Simulation summary

K2TiBr4I2 [C2/m], (001) surface, 6.2 Å film by DFT-HSE06 => surface electron affinity χ 4.29 eV
ordered Mg₀.₂₅Cd₀.₂₅Zn₀.₅Te [I4̄2m, No. 121], (1 0 2) surface plane by DFT-r2SCAN => γ_surf 0.31 J m-2
Al1 Pd3 Zn2 [Cmmm, No. 65] by SOGGA => E_f -0.68 eV/atom
Cd2 H2 O6 S1 [C2/c, No. 15] by DFT-r2SCAN => average net Bader charge per Cd atom 1.41 e, average net Bader charge per H atom 0.61 e, average net Bader charge per S atom 4.07 e, average net Bader charge per O atom -1.35 e
Mg3 Y1 Zn8 [R3m, No. 160] by DFT-r2SCAN => average atomic basin volume of yttrium from Bader analysis 16.4 Å³, average atomic basin volume of magnesium from Bader analysis 6.9 Å³, average atomic basin volume of zinc from Bader analysis 20.6 Å³
Cu2 Se2 Sn1 Te2 Zn1 [Fmm2, No. 42], electron carriers by r2SCAN + spin-orbit coupling (remark: The undoped crystal's own electrons and holes change the coefficient by 10 μV/K or more up to 10²⁰ per cm³ at 300 K, up to 10²⁰ at 600 K and up to 10²⁰ at 900 K, and the second set's often at heavier doping and lower temperature too. Those values, of which some even have their sign reversed, hang on the overlap, and on giving electrons and holes the same relaxation time. r2SCAN can close a real gap. HSE06 gives these bands a gap of 0.19 eV) => Seebeck coefficient S at T = 900 K and doping concentration 1e+18 cm⁻³ 7 μV/K, Seebeck coefficient S at T = 900 K and doping concentration 1e+19 cm⁻³ 3 μV/K, Seebeck coefficient S at T = 900 K and doping concentration 1e+20 cm⁻³ -40 μV/K, Seebeck coefficient S at T = 900 K and doping concentration 1e+21 cm⁻³ -65 μV/K
Pt5 Rh4 Ru1 [P4/mmm, No. 123] by DFT-r2SCAN => R at λ = 450 nm 75 %, R at λ = 550 nm 77 %, R at λ = 633 nm 79 %, R at λ = 650 nm 80 %
Se3 Ta1 Te1 Zr1 [P3m1, No. 156], at 4 GPa by rVV10 => minimum optical phonon frequency ω_min at the Γ point (imaginary modes negative) 22.43 cm-1